Computed values

At the r²SCAN shifted to the HSE06 gap level, Cs3Bi2F9 [P321, No. 150] shows a long-wavelength refractive index of 1.54, an electronic dielectric constant of 2.36, a refractive index at 589 nm of 1.55, a static electronic birefringence of 0.010, a birefringence at a wavelength of 589 nm of 0.011 and a ν_d of 42.
According to r2SCAN meta-GGA, Ca3Fe2Cu2As4 [P2/c, No. 13] has a net magnetic moment μ of 0.00 μB per atom.
According to HSE06 + SOC, conduction-band electrons in Ga2SiTe [I-42d, No. 122] has a S (300 K, doping 1e+18 cm⁻³) of -533 μV K⁻¹, a S (300 K, doping 1e+19 cm⁻³) of -340 μV K⁻¹, a S (300 K, doping 1e+20 cm⁻³) of -168 μV K⁻¹ and a S (300 K, doping 1e+21 cm⁻³) of -52 μV K⁻¹.
According to PBEsol+SOC, EuPdRuGe2 [I-4m2] (remark: doubtful: the average over energy may be far from the value at the Fermi level itself, and can even change the other way) has a mean density of states in a window of roughly ±0.2 eV centred on E_F of 1.169 states/eV per atom.